Calculated properties

Calculations on monoclinic Co2HfNb4Se12 (C2/m) with r2SCAN+rVV10 yield a spin polarisation of current of -14 %.
Calculations on monoclinic YbMnSi2O7 (C2) with r2SCAN+U yield a spin polarisation of current of 95 %.
With r2SCAN+U, we obtain for tetragonal Ca3Mn2CmO8 (P4mm) a spin polarisation of current of 100 %.